[r2SCAN] CuGaTaZn (space group Pmmm, orthorhombic): modulus of rigidity (G) = 84.2 GPa, Young's modulus = 215 GPa, ν = 0.28, ρ = 11 g/cm3, bulk modulus of elasticity = 159 GPa, elastic anisotropy index Aᵁ = 0.34
[r²SCAN+rVV10] C18H48Si4Sn (space group R3, rhombohedral): mean atoms-in-molecules (AIM) basin volume for Sn = 30.4 Å³, mean atoms-in-molecules (AIM) basin volume for Si = 9.2 Å³, mean atoms-in-molecules (AIM) basin volume for C = 12.2 Å³, mean atoms-in-molecules (AIM) basin volume for H = 7.4 Å³